Computed values

| compound | space group | theory | remark | highest phonon wavenumber at q = 0 (without LO–TO splitting) [cm^-1] |
|---|---|---|---|---|
| PtCu3 | Pm-3m | MEAM (force field) | without LO-TO splitting | 201 |